According to DFT (r2SCAN), Al2CuIr [Cmme] has a CIE 1976 lightness of 77, a redness (a*) of 0.00, a CIELAB b* (+ yellow, − blue) of 3 and a chroma (C*_ab) of 3.
At the r2SCAN+D3(BJ) level, Li2NaBrI2 [I4/mmm] (at a pressure of 4 GPa) shows a low-frequency dielectric constant of 8.4.